Formula  Space group  System  Method  Ru IS vs. Ru metal [mm/s]  Nuclear quadrupole coupling constant of ruthenium [mm/s]  V_zz at the Ru nucleus [×10²¹ V/m²]  EFG asymmetry (Ru)
Sc4RuCu  P4/mmm, tetragonal  99Ru nuclear gamma resonance (NGR) spectrum  r²SCAN  0.04  0.58  7.51  0.00
Co2RuTa4Se12  C2/m, monoclinic  99Ru nuclear gamma resonance (NGR) spectrum  r²SCAN+rVV10  -0.51  0.91  11.7  0.10
CaRuSn2  Cmcm  99Ru Mössbauer spectrum  r²SCAN  -0.45  -0.15  -1.95  0.32
Sc2ZrRu  Immm, orthorhombic  99Ru nuclear gamma resonance (NGR) spectrum  r²SCAN  0.07  -0.51  -6.58  0.95